Computed values

We ran r²SCANh on hexagonal Ba2CrOsO6 (P63mc, No. 186) and found that its r2SCANh band gap is 2.28 eV and its r²SCANh direct–fundamental gap difference is 0.42 eV.